Calculated properties

Task: estimate the SevenNet-l3i5 (machine-learned potential) result for Sr4PbO5 in I4 (remark: without LO-TO splitting).
Answer: highest phonon wavenumber at q = 0 (without LO–TO splitting) 362 cm^-1

Task: estimate the HSE result for TaNi2Si2 in I4/mmm (remark: without LO-TO splitting).
Answer: highest phonon wavenumber at q = 0 (without LO–TO splitting) 564 cm^-1

Task: estimate the GGA-PBEsol result for MnNi5Zn6 in Immm (remark: without LO-TO splitting).
Answer: highest phonon wavenumber at q = 0 (without LO–TO splitting) 270 cm^-1

Task: estimate the r2SCAN+U result for CaV2O4 in P2_1/c (remark: without LO-TO splitting).
Answer: highest phonon wavenumber at q = 0 (without LO–TO splitting) 680 cm^-1

Task: estimate the r²SCAN result for RbAuO in I4/mmm (remark: without LO-TO splitting).
Answer: highest phonon wavenumber at q = 0 (without LO–TO splitting) 550 cm^-1

Q: What does r²SCAN give for Sr2Cu2SeSF2 in P4mm (remark: without LO-TO splitting)?
A: The highest phonon wavenumber at q = 0 (without LO–TO splitting) is 317 cm^-1.

Q: What does SevenNet-l3i5 (machine-learned potential) give for Ag4BaAs2 in R-3m (remark: without LO-TO splitting)?
A: The highest phonon wavenumber at q = 0 (without LO–TO splitting) is 140 cm^-1.

Task: estimate the r2SCANh result for Zn3BeS4 in R3m (remark: without LO-TO splitting).
Answer: highest phonon wavenumber at q = 0 (without LO–TO splitting) 601 cm^-1

Task: estimate the rVV10 result for InSe (indium(II) selenide) in C2/m (-3% uniaxial strain along [001]) (remark: doubtful: it relaxed to a cell whose proportions differ from the given one's by over 8%; without LO-TO splitting).
Answer: highest phonon wavenumber at q = 0 (without LO–TO splitting) 199 cm^-1
Measurements on unstrained InSe (γ (3R), R3m) find a highest zone-centre phonon of 225 cm⁻¹ (single crystal, A1 nonpolar mode, Raman scattering).

Q: What does r²SCAN give for BaSrZnO3 in Cmcm (remark: without LO-TO splitting)?
A: The highest phonon wavenumber at q = 0 (without LO–TO splitting) is 525 cm^-1.

Task: estimate the SevenNet-l3i5 (machine-learned potential) result for LaPdHgGa2 in I-4m2 (remark: without LO-TO splitting).
Answer: highest phonon wavenumber at q = 0 (without LO–TO splitting) 213 cm^-1

Q: What does PET-OMat-S (machine-learned potential) give for TaNbSi2C4 in P3m1 (-3% biaxial strain in the (10-10) plane) (remark: without LO-TO splitting)?
A: The highest phonon wavenumber at q = 0 (without LO–TO splitting) is 763 cm^-1.